| Compound | Space group | Functional | Remark | Result |
|---|---|---|---|---|
| Ba2 Ca1 Ga2 P4 | C2/m, no. 12 | HSE06+SOC | - | Seebeck coefficient along the maximum-conductivity direction at zero doping and T = 600 K -552 μV K⁻¹; Seebeck coefficient along the maximum-conductivity direction at zero doping and T = 900 K -408 μV K⁻¹; S (undoped, second-best conducting axis, 600 K) 429 μV K⁻¹; S (undoped, second-best conducting axis, 900 K) 383 μV K⁻¹; intrinsic thermopower along the third most conductive direction at 600 K -267 μV K⁻¹; intrinsic thermopower along the third most conductive direction at 900 K -172 μV K⁻¹ |
| Ag9GaS6 | P1 | r²SCAN+SOC | The undoped crystal's own electrons and holes change the coefficient by 10 μV/K or more up to 10¹⁹ per cm³ at 600 K and up to 10²⁰ at 900 K, and the second set's often at heavier doping and lower temperature too. Those values, of which some even have their sign reversed, hang on the gap, and on giving electrons and holes the same relaxation time. r2SCAN usually makes a gap too narrow. HSE06 gives these bands a gap of 0.89 eV | intrinsic thermopower along the third most conductive direction at room temperature -503 μV K⁻¹; intrinsic thermopower along the third most conductive direction at 600 K -253 μV K⁻¹; intrinsic thermopower along the third most conductive direction at 900 K -183 μV K⁻¹ |
| La4 N2 S3 | Pnnm, no. 58 | r²SCAN+SOC | - | Seebeck coefficient Sa of the undoped material at 900 K -333 μV K⁻¹; intrinsic Seebeck coefficient along the b axis at 900 K -862 μV K⁻¹; thermopower S (undoped, c direction, 900 K) 99 μV K⁻¹ |
| Sn1 Sr1 Zn1 | P63/mmc, no. 194 | r²SCAN+SOC | The undoped crystal's own electrons and holes change the coefficient by 10 μV/K or more up to 10²⁰ per cm³ at 300 K, up to 10²⁰ at 600 K and up to 10²⁰ at 900 K, and the second set's often at heavier doping and lower temperature too. Those values, of which some even have their sign reversed, hang on the overlap, and on giving electrons and holes the same relaxation time. r2SCAN can close a real gap. HSE06 gives these bands no gap | Seebeck coefficient Sa of the undoped material at room temperature -9 μV K⁻¹; Seebeck coefficient Sa of the undoped material at 600 K -6 μV K⁻¹; Seebeck coefficient Sa of the undoped material at 900 K -2 μV K⁻¹; thermopower S (undoped, c direction, 300 K) -82 μV K⁻¹; thermopower S (undoped, c direction, 600 K) -113 μV K⁻¹; thermopower S (undoped, c direction, 900 K) -130 μV K⁻¹ |
| Ba2 N1 Sb1 Zn1 | P21/m, no. 11 | HSE06+SOC | - | Seebeck coefficient along the maximum-conductivity direction at zero doping and T = 600 K 659 μV K⁻¹; Seebeck coefficient along the maximum-conductivity direction at zero doping and T = 900 K 452 μV K⁻¹; S (undoped, second-best conducting axis, 600 K) -402 μV K⁻¹; S (undoped, second-best conducting axis, 900 K) -296 μV K⁻¹; intrinsic thermopower along the third most conductive direction at 600 K -195 μV K⁻¹; intrinsic thermopower along the third most conductive direction at 900 K -208 μV K⁻¹ |
| Cu1 F1 Nb2 O6 Sr1 | I-4m2, no. 119 | r²SCAN+SOC | The undoped crystal's own electrons and holes change the coefficient by 10 μV/K or more up to 10²⁰ per cm³ at 300 K, up to 10²¹ at 600 K and up to 10²¹ at 900 K, and the second set's often at heavier doping and lower temperature too. Those values, of which some even have their sign reversed, hang on the gap, and on giving electrons and holes the same relaxation time. r2SCAN usually makes a gap too narrow. HSE06 gives these bands a gap of 1.28 eV; The holes are so heavy that they may hop rather than move in bands, which the calculation assumes | Seebeck coefficient Sa of the undoped material at room temperature -307 μV K⁻¹; Seebeck coefficient Sa of the undoped material at 600 K -201 μV K⁻¹; Seebeck coefficient Sa of the undoped material at 900 K -166 μV K⁻¹; thermopower S (undoped, c direction, 300 K) 194 μV K⁻¹; thermopower S (undoped, c direction, 600 K) 165 μV K⁻¹; thermopower S (undoped, c direction, 900 K) 163 μV K⁻¹ |
| LaSe2 (lanthanum diselenide) | P21/c, no. 14 | r²SCAN+SOC | The undoped crystal's own electrons and holes change the coefficient by 10 μV/K or more up to 10¹⁸ per cm³ at 600 K and up to 10¹⁹ at 900 K, and the second set's often at heavier doping and lower temperature too. Those values hang on the gap, and on giving electrons and holes the same relaxation time. r2SCAN usually makes a gap too narrow. HSE06 gives these bands a gap of 0.66 eV | Seebeck coefficient S of the undoped material at room temperature 290 μV K⁻¹; Seebeck coefficient S of the undoped material at 600 K 206 μV K⁻¹; Seebeck coefficient S of the undoped material at 900 K 167 μV K⁻¹ |
| N2 Sc1 Y1 | P4/mmm, no. 123 | r²SCAN+SOC | The undoped crystal's own electrons and holes change the coefficient by 10 μV/K or more up to 10¹⁹ per cm³ at 600 K and up to 10¹⁹ at 900 K, and the second set's often at heavier doping and lower temperature too. Those values, of which some even have their sign reversed, hang on the gap, and on giving electrons and holes the same relaxation time. r2SCAN usually makes a gap too narrow. HSE06 gives these bands a gap of 0.97 eV | Seebeck coefficient Sa of the undoped material at room temperature -326 μV K⁻¹; Seebeck coefficient Sa of the undoped material at 600 K -172 μV K⁻¹; Seebeck coefficient Sa of the undoped material at 900 K -118 μV K⁻¹; thermopower S (undoped, c direction, 300 K) -262 μV K⁻¹; thermopower S (undoped, c direction, 600 K) -156 μV K⁻¹; thermopower S (undoped, c direction, 900 K) -109 μV K⁻¹ |